Simulation summary

According to DFT-PBEsol, zinc-blende PbS has a cell volume V (Z = 4) of 279.4 Å³.
According to DFT-HSE06, Mn2Ba3O8 (R-3m) has a unit-cell volume (hexagonal axes, Z = 3) of 608.4 Å³.
At the r2SCAN+U level, Na4CuPd3O8 (C2/m) shows a unit cell volume (Z = 2) of 367.7 Å³.
At the r2SCAN+rVV10 level, Li6Rh4Pt8Ge3Si3 (P-3m1) shows a unit cell volume of 360.2 Å³, a number of formula units Z of 1 and a volume per atom of 15.01 Å³.
According to DFT-r2SCAN, Os2PO5 (I4_1/amd) has a volume of the conventional unit cell of 376.0 Å³ and a number of formula units Z of 4.
At the DFT-r2SCAN level, Ca2TiSe4 (Fd-3m) shows a unit cell volume of 1543 Å³ and a number of formula units Z of 8.
According to DFT-r2SCAN, spinel Cr4FeCuS8 has a cell volume (Z = 4) of 972.2 Å³ and a volume per atom of 17.36 Å³.
At the DFT-HSE06 level, Cd3BeTeS3 (Amm2) (remark: doubtful: two programs disagree under PBEsol) shows a conventional cell volume (Z = 2) of 393.0 Å³.
According to r2SCAN+rVV10, L-SbOF (Pnma) has a volume of the unit cell of 193.6 Å³ and a number of formula units Z of 4.
According to DFT-r2SCAN, RhBaGe3 (I4mm) has a cell volume V (10 atoms) of 212.3 Å³.
According to r2SCAN+U, RuCr2BaO6 (Cmcm) has a unit-cell volume (Z = 4) of 566.0 Å³.
According to N12, YLiK2I6 (Fm-3m) has a unit cell volume (40 atoms) of 1647 Å³.
According to PET-OMat-S (machine-learned potential), Ni5Ta2 (Ibam) has a conventional cell volume of 357.0 Å³, a number of atoms in the cell of 28 and a volume per atom of 12.75 Å³.
According to DFT-PBE, rhombohedral double perovskite BiBa2SbO6 has a volume of the conventional unit cell (hexagonal axes) of 485.1 Å³, a number of atoms in the cell of 30 and a volume per atom of 16.17 Å³.
According to HISS, Sn4C2TeSe (P-6m2) has a volume of the conventional unit cell (8 atoms) of 157.4 Å³.
According to SevenNet-0+D3(BJ) (machine-learned potential), Li2RbCsSiO4 (P-1) has a conventional cell volume (Z = 2) of 268.6 Å³ and a volume per atom of 14.92 Å³.
According to DFT-r2SCAN, Zn5Pd6Hf (Cmmm) has a volume of the conventional unit cell of 350.6 Å³ and a number of formula units Z of 2.
At the DFT-r2SCAN level, PtPd2Sc8 (C2/m) shows a unit cell volume (22 atoms) of 461.6 Å³.
At the DFT-r2SCAN level, Ga6Cu6Hf (Immm) shows a conventional cell volume (Z = 2) of 359.3 Å³.
According to DFT-PBE, matlockite-type BaFCl has a cell volume V of 145.8 Å³ and a number of formula units Z of 2.
At the DFT-r2SCAN level, Mo2Y5LaO12 (P1) shows a cell volume of 289.8 Å³ and a number of formula units Z of 1.
According to RPBE, Mg3ZnO4 (C2/c) has a volume of the unit cell of 325.5 Å³ and a number of atoms in the cell of 32.
According to DFT-r2SCAN, AlScO3 (R3c) has a unit-cell volume (hexagonal axes, Z = 6) of 292.7 Å³ and a volume per atom of 9.757 Å³.
According to DFT-PBEsol, Nb3TaAs2N2 (Cm) has a volume of the unit cell of 220.5 Å³ and a number of atoms in the cell of 16.
At the r2SCAN+rVV10 level, NiTa2Si2 (C2/m) shows a volume of the conventional unit cell (10 atoms) of 138.4 Å³.
According to DFT-r2SCAN, ZrNbTaHfO8 (Cmm2) has a unit cell volume of 294.9 Å³ and a number of formula units Z of 2.
At the DFT-r2SCAN level, Al4CuCoV (P4/mmm) shows a conventional cell volume (Z = 1) of 98.28 Å³.
At the AM05 level, UAl3 (Pm-3m) shows a cell volume V of 74.52 Å³ and a number of formula units Z of 1.
According to r2SCAN+rVV10, Ni2MoP3 (P-6m2) has a unit cell volume (Z = 1) of 77.64 Å³.
According to PET-OMat-S+D3(BJ) (machine-learned potential), SO2 (Aea2) has a volume of the conventional unit cell of 213.9 Å³ and a number of formula units Z of 4.
According to MACE-MPA-0 (machine-learned potential), half-Heusler RuNbSb (F-43m) has a conventional cell volume of 236.2 Å³ and a number of atoms in the cell of 12.
According to DFT-PBEsol, Cd3BeSTe3 (P3m1) has a cell volume (Z = 1) of 232.2 Å³.